Within DFT (r2SCAN), a neutral Li_i center in yttrium scandium phosphide Y4ScP5 (I4/m, tetragonal) (simulation box of 30 atoms) is found to have a greatest distance moved by any host atom of 0.223 angstrom.